Crystal  Space group  System  Functional  Remark  Result
BaAgSeF  P4/nmm  N substituting for Se, in the growth limit that most favours this defect  r2SCAN with HSE06 band edges  -  formation energy in the +1 charge state with the Fermi level at the valence band maximum 4.42 eV; formation energy in the 0 charge state with the Fermi level at the valence band maximum 4.71 eV; formation energy in the -1 charge state with the Fermi level at the valence band maximum 5.96 eV
ordered CdSe0.75S0.25  Pmn21  Se on the Cd site, Wyckoff site 2a, (x, y, z) = (0, 0.83, 0.48), atomic chemical potentials minimizing the defect formation energy  r2SCAN+rVV10 with HSE06 band edges  further charges may be stable  formation energy in the +2 charge state with the Fermi level at the valence band maximum 0.78 eV; formation energy in the +1 charge state with the Fermi level at the valence band maximum 0.97 eV; formation energy in the 0 charge state with the Fermi level at the valence band maximum 1.51 eV; formation energy in the -1 charge state with the Fermi level at the valence band maximum 3.16 eV; formation energy in the -2 charge state with the Fermi level at the valence band maximum 4.69 eV
ZnRhF5  C2/c  S substituting for F, Wyckoff 4e, fractional coordinates (0, 0.12, 0.25), defect formation energy minimized over allowed chemical potentials  r2SCAN with HSE06 band edges  -  formation energy in the +1 charge state with the Fermi level at the valence band maximum -0.18 eV; formation energy in the 0 charge state with the Fermi level at the valence band maximum 0.90 eV; formation energy in the -1 charge state with the Fermi level at the valence band maximum 3.05 eV
La3Ga5SnO14  P321  N on O's site, site 6g at 0.08 0.23 0.76, in the growth that favours it most  r2SCAN with HSE06 band edges  By its imaginary polar vibration the perfect crystal would distort at 0 K, and these numbers are for the undistorted form  formation energy in the +3 charge state with the Fermi level at the valence band maximum -1.52 eV; formation energy in the 0 charge state with the Fermi level at the valence band maximum 2.82 eV; formation energy in the -1 charge state with the Fermi level at the valence band maximum 5.14 eV
PdSeO3  P21/m  interstitial Li, in equilibrium with the phases into which the crystal would decompose  r2SCAN+rVV10 with HSE06 band edges  -  formation energy in the +1 charge state with the Fermi level at the valence band maximum -0.10 eV; formation energy in the 0 charge state with the Fermi level at the valence band maximum 1.87 eV
CaC2  I4/mmm  B on C's site, in the growth that favours it most  r2SCAN with HSE06 band edges  -  formation energy in the +1 charge state with the Fermi level at the valence band maximum -1.44 eV; formation energy in the 0 charge state with the Fermi level at the valence band maximum 1.10 eV
alpha-germanium(II) selenide  -  As substituting for Se, in the growth limit that most favours this defect  r2SCAN+rVV10 with HSE06 band edges  -  formation energy in the +1 charge state with the Fermi level at the valence band maximum 1.37 eV; formation energy in the 0 charge state with the Fermi level at the valence band maximum 1.24 eV; formation energy in the -1 charge state with the Fermi level at the valence band maximum 1.29 eV
β-platinic oxide  Pnnm  interstitial Cu atom, μ_i fixed by the host's decomposition phases  r2SCAN with HSE06 band edges  -  formation energy in the +2 charge state with the Fermi level at the valence band maximum 1.37 eV; formation energy in the +1 charge state with the Fermi level at the valence band maximum 2.42 eV; formation energy in the 0 charge state with the Fermi level at the valence band maximum 4.31 eV
aluminium nitride  P42/mnm  N interstitial, in the growth limit that most favours this defect  r2SCAN with HSE06 band edges  -  formation energy in the -3 charge state with the Fermi level at the valence band maximum 17.01 eV
antifluorite K2PtCl6  Fm-3m  Sr on K's site, in equilibrium with the phases into which the crystal would decompose  r2SCAN+rVV10 with HSE06 band edges  further charges may be stable  formation energy in the +1 charge state with the Fermi level at the valence band maximum -1.42 eV; formation energy in the 0 charge state with the Fermi level at the valence band maximum 0.73 eV
beryllium phosphinate  P41212  O vacancy defect, 8b (0.06, 0.71, 0.97), μ_i set by the competing phases the host would decompose into  r2SCAN+rVV10 with HSE06 band edges  further charges may be stable  formation energy in the +2 charge state with the Fermi level at the valence band maximum -3.77 eV; formation energy in the +1 charge state with the Fermi level at the valence band maximum -0.61 eV; formation energy in the 0 charge state with the Fermi level at the valence band maximum 1.33 eV
ordered Cd0.5Zn0.5S  Pmc21  In substituting for Cd, in the growth limit that most favours this defect  r2SCAN with HSE06 band edges  further charges may be stable  formation energy in the +1 charge state with the Fermi level at the valence band maximum -1.61 eV; formation energy in the -1 charge state with the Fermi level at the valence band maximum 3.79 eV
HfSnS3  Pnma  S vacancy defect, Wyckoff position 4c at (0.27, 0.25, 0.22), growth conditions giving the defect its lowest formation energy  r2SCAN+rVV10 with HSE06 band edges  further charges may be stable  formation energy in the +2 charge state with the Fermi level at the valence band maximum 0.17 eV; formation energy in the +1 charge state with the Fermi level at the valence band maximum 0.84 eV; formation energy in the 0 charge state with the Fermi level at the valence band maximum 1.79 eV
LaCuS2  P21/c  Cu on La's site, in the growth that favours it most  r2SCAN with HSE06 band edges  -  formation energy in the -1 charge state with the Fermi level at the valence band maximum 2.11 eV; formation energy in the -2 charge state with the Fermi level at the valence band maximum 3.12 eV; formation energy in the -4 charge state with the Fermi level at the valence band maximum 8.05 eV
CdSnAsP  I212121  O substituting for As, in the growth limit that most favours this defect  r2SCAN+rVV10 with HSE06 band edges  further charges may be stable  formation energy in the +1 charge state with the Fermi level at the valence band maximum 1.36 eV; formation energy in the 0 charge state with the Fermi level at the valence band maximum 2.02 eV; formation energy in the -1 charge state with the Fermi level at the valence band maximum 2.55 eV
Zn2TeS  Cm  Zn vacancy, site 2a at 0.23 0 0.75, in the growth that favours it most  r2SCAN with HSE06 band edges  -  formation energy in the +2 charge state with the Fermi level at the valence band maximum 1.88 eV; formation energy in the -1 charge state with the Fermi level at the valence band maximum 2.13 eV; formation energy in the -2 charge state with the Fermi level at the valence band maximum 2.82 eV
Ba2GaGeN  P21/m  interstitial H atom, in the growth limit that most favours this defect  r2SCAN+rVV10 with HSE06 band edges  -  formation energy in the 0 charge state with the Fermi level at the valence band maximum 0.62 eV; formation energy in the -1 charge state with the Fermi level at the valence band maximum 1.05 eV
BaLa2ZnS5  I4/mcm  Ba on La's site, in the growth that favours it most  r2SCAN with HSE06 band edges  further charges may be stable  formation energy in the 0 charge state with the Fermi level at the valence band maximum 1.13 eV; formation energy in the -1 charge state with the Fermi level at the valence band maximum 1.40 eV
double perovskite Ca2ScSbO6  -  interstitial H atom, in the growth limit that most favours this defect  r2SCAN with HSE06 band edges  -  formation energy in the +1 charge state with the Fermi level at the valence band maximum -1.89 eV; formation energy in the -1 charge state with the Fermi level at the valence band maximum 7.36 eV
MgTe2O5  Pbcn  Mg vacancy, in the growth that favours it most  r2SCAN with HSE06 band edges  -  formation energy in the 0 charge state with the Fermi level at the valence band maximum 3.71 eV; formation energy in the -1 charge state with the Fermi level at the valence band maximum 3.76 eV; formation energy in the -2 charge state with the Fermi level at the valence band maximum 3.95 eV
BaAu2O4  I41/a  Ni substituting for Ba, μ_i fixed by the host's decomposition phases  r2SCAN with HSE06 band edges  further charges may be stable  formation energy in the 0 charge state with the Fermi level at the valence band maximum 4.08 eV; formation energy in the -2 charge state with the Fermi level at the valence band maximum 9.94 eV
ordered GaSb0.25As0.75  P-43m  O substituting for Sb, in the growth limit that most favours this defect  r2SCAN+rVV10 with HSE06 band edges  -  formation energy in the +1 charge state with the Fermi level at the valence band maximum 1.73 eV; formation energy in the 0 charge state with the Fermi level at the valence band maximum 2.40 eV; formation energy in the -1 charge state with the Fermi level at the valence band maximum 2.87 eV
Sr2Ti3O8  C2/m  N substituting for O, most favourable growth environment for this defect, position 4i, (x, y, z) = (0.09, 0, 0.4)  r2SCAN with HSE06 band edges  -  formation energy in the +3 charge state with the Fermi level at the valence band maximum -2.53 eV; formation energy in the +2 charge state with the Fermi level at the valence band maximum -1.12 eV; formation energy in the 0 charge state with the Fermi level at the valence band maximum 2.76 eV; formation energy in the -1 charge state with the Fermi level at the valence band maximum 4.23 eV
ordered Hg0.5Cd0.5O  C2/m  Cd interstitial, μ_i fixed by the host's decomposition phases  r2SCAN with HSE06 band edges  further charges may be stable; The perfect crystal gains by a distortion that a defect or a carrier set off in the larger supercell, so it is probably unstable at 0 K, and these numbers are for the undistorted form  formation energy in the +1 charge state with the Fermi level at the valence band maximum 1.73 eV